DFT (r2SCAN) run on Rb2BaBiH (P4/mmm) finished: net magnetic moment = 0.00 μB per formula unit